tetragonal In5NiLa (P4/mmm)
functional: DFT (r2SCAN)
Drude plasma frequency: 5.12 eV
RMS Fermi velocity: 7.10 ×10⁵ m/s
resistivity–mean free path product (ρλ): 14.3 ×10⁻¹⁶ Ω m²
lowest plasma frequency ωp: 4.42 eV
maximum plasma frequency: 5.43 eV
best-axis ρλ: 13.0 ×10⁻¹⁶ Ω m²

CsBiSeS (R3m)
functional: hybrid DFT (HSE06)
computed electronic band gap: 1.83 eV